SrCoIn5 in P4/mmm, #123 was studied in r²SCAN, where its volume dependence of the magnetic moment, ∂ln m/∂ln V equals 2.88 and its bulk modulus under hydrostatic loading equals 51.0 GPa.
Within r²SCAN, LaAgAs in P63/mmc is found to have a volume dependence of the magnetic moment, ∂ln m/∂ln V of 4.61 and a bulk modulus under hydrostatic loading of 75.9 GPa.
Within r²SCAN, Sc3Ir4Sn in R-3m is found to have a volume dependence of the magnetic moment, ∂ln m/∂ln V of 2.20 and a bulk modulus under hydrostatic loading of 187 GPa.
CuZn2MnSe4 in I-42m, #121 was studied in r²SCAN, where its volume dependence of the magnetic moment, ∂ln m/∂ln V equals 0.47 and its bulk modulus under hydrostatic loading equals 62.9 GPa.
Within r²SCAN, Nb3Mn in Cmcm is found to have a volume dependence of the magnetic moment, ∂ln m/∂ln V of 1.99 and a bulk modulus under hydrostatic loading of 137 GPa.
Ti4NiSb2 in I4/mcm was studied in r²SCAN, where its volume dependence of the magnetic moment, ∂ln m/∂ln V equals 1.67 and its bulk modulus under hydrostatic loading equals 95.4 GPa.
Within r²SCAN, Ta2CoNiIr2Zn2 in P-4m2, #115 is found to have a volume dependence of the magnetic moment, ∂ln m/∂ln V of 1.02 and a bulk modulus under hydrostatic loading of 232 GPa.
Within r²SCAN, MnCo2Sn3 in Cmmm, #65 is found to have a volume dependence of the magnetic moment, ∂ln m/∂ln V of 2.01 and a bulk modulus under hydrostatic loading of 97.8 GPa.
Within r²SCAN, ScRu3Al2 in Cmmm, #65 is found to have a volume dependence of the magnetic moment, ∂ln m/∂ln V of 14.6 and a bulk modulus under hydrostatic loading of 185 GPa.
Within r²SCAN, LaScZn2Al2 in P-3m1, #164 is found to have a volume dependence of the magnetic moment, ∂ln m/∂ln V of -0.29 and a bulk modulus under hydrostatic loading of 73.7 GPa.
LaMn4S8 in R-3m, #166 was studied in r²SCAN, where its volume dependence of the magnetic moment, ∂ln m/∂ln V equals 0.45 and its bulk modulus under hydrostatic loading equals 47.1 GPa.
LiCe2HO3 in Immm, #71 was studied in r²SCAN, where its volume dependence of the magnetic moment, ∂ln m/∂ln V equals 0.16 and its bulk modulus under hydrostatic loading equals 129 GPa.
Within r²SCAN, Gd2ZnO4 in C2/m, #12 is found to have a volume dependence of the magnetic moment, ∂ln m/∂ln V of 0.02 and a bulk modulus under hydrostatic loading of 119 GPa.
V5CrGe2 in P-4m2, #115 was studied in r²SCAN, where its volume dependence of the magnetic moment, ∂ln m/∂ln V equals 7.54 and its bulk modulus under hydrostatic loading equals 173 GPa.
Within r²SCAN, V5CrSi2 in P-4m2, #115 is found to have a volume dependence of the magnetic moment, ∂ln m/∂ln V of 10.5 and a bulk modulus under hydrostatic loading of 191 GPa.
Within r²SCAN, FeIr4Al3 in P4/mmm, #123 is found to have a volume dependence of the magnetic moment, ∂ln m/∂ln V of 0.40 and a bulk modulus under hydrostatic loading of 251 GPa.
Within r²SCAN, La14ZnIn in P4/mmm, #123 is found to have a volume dependence of the magnetic moment, ∂ln m/∂ln V of 3.59 and a bulk modulus under hydrostatic loading of 26.7 GPa.
Within r²SCAN, Nb3Mn3Ge2Si in P-62m, #189 is found to have a volume dependence of the magnetic moment, ∂ln m/∂ln V of 1.09 and a bulk modulus under hydrostatic loading of 158 GPa.
Within r²SCAN, Sc8Fe2Ag in Imm2 is found to have a volume dependence of the magnetic moment, ∂ln m/∂ln V of 1.29 and a bulk modulus under hydrostatic loading of 65.6 GPa.
Within r²SCAN, TiMnCo2Ir2Ga2 in P-4m2, #115 is found to have a volume dependence of the magnetic moment, ∂ln m/∂ln V of 0.99 and a bulk modulus under hydrostatic loading of 205 GPa.
Within r²SCAN+U, AgScCr2O7 in C2, #5 is found to have a volume dependence of the magnetic moment, ∂ln m/∂ln V of -0.19 and a bulk modulus under hydrostatic loading of 95.4 GPa.
CrMnIrGe in F-43m, #216 was studied in r²SCAN, where its volume dependence of the magnetic moment, ∂ln m/∂ln V equals 1.93 and its bulk modulus under hydrostatic loading equals 135 GPa.
Ir2NiSi in I4/mcm, #140 was studied in r²SCAN, where its volume dependence of the magnetic moment, ∂ln m/∂ln V equals 3.55 and its bulk modulus under hydrostatic loading equals 276 GPa.
Ni3Pt2Cu in C2/m was studied in r²SCAN, where its volume dependence of the magnetic moment, ∂ln m/∂ln V equals 0.79.